Simulation summary

Compound, Symmetry, Theory, Result
Ta2Ru5As, "Pbam, no. 55", r2SCAN meta-GGA, distance to the convex hull 0.0 meV atom⁻¹; cohesive energy per atom 6.69 eV/atom; Fermi-level density of states 0.34 per eV per atom; unenhanced Sommerfeld coefficient γ 6.40 mJ/(mol K²); density 13.45 g/cm3; ΔE_f with SOC -0.408 eV/atom
ZrCo6Zn5, "Cmmm, no. 65", r2SCAN meta-GGA, distance to the convex hull 147 meV atom⁻¹; cohesive energy per atom 3.44 eV/atom; Fermi-level density of states 0.56 per eV per atom; unenhanced Sommerfeld coefficient γ 15.7 mJ/(mol K²); density 8.43 g/cm3
SrPtIn, "P21/m, no. 11", r2SCAN meta-GGA, distance to the convex hull 15 meV atom⁻¹; cohesive energy per atom 4.16 eV/atom; Fermi-level density of states 0.54 per eV per atom; unenhanced Sommerfeld coefficient γ 3.84 mJ/(mol K²); density 8.98 g/cm3; ΔE_f with SOC -0.838 eV/atom
La6PtSn2, "P-62m, no. 189", r2SCAN meta-GGA, distance to the convex hull 32 meV atom⁻¹; cohesive energy per atom 4.76 eV/atom; Fermi-level density of states 0.90 per eV per atom; unenhanced Sommerfeld coefficient γ 19.17 mJ/(mol K²); density 7.24 g/cm3; ΔE_f with SOC -0.779 eV/atom
GeSb, R-3m, r²SCAN+rVV10, distance to the convex hull 99 meV atom⁻¹; cohesive energy per atom 3.33 eV/atom; Fermi-level density of states 0.09 per eV per atom; unenhanced Sommerfeld coefficient γ 0.44 mJ/(mol K²); density 5.53 g/cm3; ΔE_f with SOC 0.101 eV/atom
Sc5Ga3Al, P63/mcm, r2SCAN meta-GGA, distance to the convex hull 57 meV atom⁻¹; cohesive energy per atom 4.15 eV/atom; Fermi-level density of states 0.59 per eV per atom; unenhanced Sommerfeld coefficient γ 12.51 mJ/(mol K²); density 4.32 g/cm3
YMg4Zn2, "Cmmm, no. 65", r2SCAN meta-GGA, distance to the convex hull 30 meV atom⁻¹; cohesive energy per atom 2.16 eV/atom; Fermi-level density of states 0.40 per eV per atom; unenhanced Sommerfeld coefficient γ 6.58 mJ/(mol K²); density 3.55 g/cm3
Zr3Rh2PdAl3, "P-62m, no. 189", r2SCAN meta-GGA, distance to the convex hull 0.0 meV atom⁻¹; cohesive energy per atom 5.65 eV/atom; Fermi-level density of states 0.45 per eV per atom; unenhanced Sommerfeld coefficient γ 9.63 mJ/(mol K²); density 7.11 g/cm3
Ca2TiPt4Si3, "P-4m2, no. 115", r2SCAN meta-GGA, distance to the convex hull 48 meV atom⁻¹; cohesive energy per atom 5.58 eV/atom; Fermi-level density of states 0.65 per eV per atom; unenhanced Sommerfeld coefficient γ 15.3 mJ/(mol K²); density 9.32 g/cm3; ΔE_f with SOC -1.018 eV/atom
Ca5Ni6Ge6, "Im-3m, no. 229", r2SCAN meta-GGA, distance to the convex hull 31 meV atom⁻¹; cohesive energy per atom 4.17 eV/atom; Fermi-level density of states 0.36 per eV per atom; unenhanced Sommerfeld coefficient γ 14.6 mJ/(mol K²); density 5.44 g/cm3
Sc2Co5GeB2, "P4/mbm, no. 127", r2SCAN meta-GGA, distance to the convex hull 22 meV atom⁻¹; cohesive energy per atom 5.26 eV/atom; Fermi-level density of states 0.26 per eV per atom; unenhanced Sommerfeld coefficient γ 6.0 mJ/(mol K²); density 7.21 g/cm3
RbTeCl6, "R-3m, no. 166", r²SCAN+rVV10, distance to the convex hull 38 meV atom⁻¹; cohesive energy per atom 2.52 eV/atom; Fermi-level density of states 0.37 per eV per atom; unenhanced Sommerfeld coefficient γ 6.96 mJ/(mol K²); density 3.08 g/cm3; ΔE_f with SOC -1.108 eV/atom
La4SnTe3, "I4/mmm, no. 139", r²SCAN+rVV10, distance to the convex hull 0.0 meV atom⁻¹; cohesive energy per atom 5.16 eV/atom; Fermi-level density of states 0.45 per eV per atom; unenhanced Sommerfeld coefficient γ 8.40 mJ/(mol K²); density 6.41 g/cm3; ΔE_f with SOC -1.670 eV/atom
TiPd5Sn, "P4/mmm, no. 123", r2SCAN meta-GGA, distance to the convex hull 27 meV atom⁻¹; cohesive energy per atom 4.64 eV/atom; Fermi-level density of states 0.22 per eV per atom; unenhanced Sommerfeld coefficient γ 3.57 mJ/(mol K²); density 9.99 g/cm3; ΔE_f with SOC -0.571 eV/atom
LaCo3P2, "C2/m, no. 12", r2SCAN meta-GGA, distance to the convex hull 88 meV atom⁻¹; cohesive energy per atom 4.90 eV/atom; Fermi-level density of states 0.44 per eV per atom; unenhanced Sommerfeld coefficient γ 6.30 mJ/(mol K²); density 7.24 g/cm3
La2IrPt3Sn4, "P-4m2, no. 115", r2SCAN meta-GGA, distance to the convex hull 29 meV atom⁻¹; cohesive energy per atom 5.39 eV/atom; Fermi-level density of states 0.58 per eV per atom; unenhanced Sommerfeld coefficient γ 13.6 mJ/(mol K²); density 11.29 g/cm3; ΔE_f with SOC -0.869 eV/atom